r2SCAN+rVV10 run on Rb3LiTl2I6 (space group C2/m) finished: unit-cell volume = 1020 Å³, number of atoms in the cell = 24
PBE run on MgFeO2 (space group R-3m) finished: unit-cell volume (hexagonal axes, 12 atoms) = 117.4 Å³
r2SCAN run on Ti4AlGeSi6 (space group No. 2) finished: unit-cell volume (24 atoms) = 347.8 Å³
GFN1-xTB (tight binding) run on SiGeC2 (space group No. 31) finished: unit-cell volume = 99.08 Å³, number of atoms in the cell = 8
HSE06 run on MgNi7Sn4O16 (space group No. 166) finished: unit-cell volume (hexagonal axes, Z = 3) = 933.2 Å³
MACE-MPA-0 (machine-learned potential) run on CaMg5Se6 (space group No. 8) finished: unit-cell volume (Z = 2) = 680.9 Å³
r2SCAN run on Tl2PaTaO6 (space group No. 225) finished: unit-cell volume = 596.0 Å³, number of formula units Z = 4
PBE run on HfZrN2 (space group No. 123) finished: unit-cell volume = 47.66 Å³, number of formula units Z = 1
PBE run on GaBAl4N6 (space group No. 8) finished: unit-cell volume = 240.8 Å³, number of formula units Z = 2
r2SCAN run on CaMgAu4Zn2 (space group No. 166) finished: unit-cell volume (hexagonal axes, 24 atoms) = 447.4 Å³, volume per atom = 18.64 Å³
r2SCAN+rVV10 run on RbMo2SbO8 (space group No. 54) finished: unit-cell volume = 766.6 Å³, number of atoms in the cell = 48, volume per atom = 15.97 Å³
HSE06 run on Au2GaAlS4 (space group I-4) finished: unit-cell volume = 337.3 Å³, number of atoms in the cell = 16
PET-MAD-S 1.6 (machine-learned potential) run on antiperovskite La3AlN (space group Pm-3m) finished: unit-cell volume = 130.4 Å³, number of formula units Z = 1, volume per atom = 26.07 Å³
PBEsol run on LaZn3Ge (space group No. 63) finished: unit-cell volume (20 atoms) = 372.8 Å³
PET-OMAD-S (machine-learned potential) run on InGa2Sb3 (space group No. 44) finished: unit-cell volume = 365.3 Å³, number of formula units Z = 2
r2SCAN+D4 run on ScF3 (space group Pm-3m) finished: unit-cell volume (Z = 1) = 65.20 Å³